Calculated properties

Ga2Ni3La5Si3BrF [R3m, #160] by r2SCAN+rVV10 (remark: the magnetic order is undecided) => net spin moment 0.0 μ_B/atom
GaNi6Ca12 [Im-3, #204] by DFT (r2SCAN) => net spin moment 0.1 μ_B/atom
MoFe3O6 [Cm, #8] by r2SCAN+U => net spin moment 0.2 μ_B/atom
CuAu6Fe2 [C2/m, #12] by WC => net spin moment 0.7 μ_B/atom
ScRbS2 [R-3m, #166] by hybrid DFT (HSE06) => net spin moment 0.0 μ_B/atom
CoSr2N2 [I4/mmm, #139] by DFT (r2SCAN) => net spin moment 0.0 μ_B/atom
Zr2ZnAl3 [Cmmm] by DFT (r2SCAN) => net spin moment 0.0 μ_B/atom
FeSc3C4 [Immm, #71] by DFT (r2SCAN) => net spin moment 0.1 μ_B/atom
Mo4Nb4Sr3Na2K3O24 [C2, #5] by DFT (r2SCAN) (remark: the magnetic order is undecided) => net spin moment 0.0 μ_B/atom
CrZnF6 [R-3, #148], +1.2% axial strain in the [0001] direction by DFT-PBEsol => net spin moment 0.2 μ_B/atom
WNi2O6 [P-3, #147] by r2SCAN+U => net spin moment 0.0 μ_B/atom
Sc4Te3Se [Cmmm, #65] by DFT (r2SCAN) => net spin moment 0.0 μ_B/atom
Fe3Rh12Zn [P4/mmm] by DFT (r2SCAN) => net spin moment 0.0 μ_B/atom
KCuCrSe3 [P21/m] by DFT (r2SCAN) => net spin moment 0.4 μ_B/atom
RuErH5 [C2/m, #12] by DFT (r2SCAN) (remark: 4f moments left out) => net spin moment 0.0 μ_B/atom
PaTe [Cmcm, #63] by vdW-DF-cx => net spin moment 0.0 μ_B/atom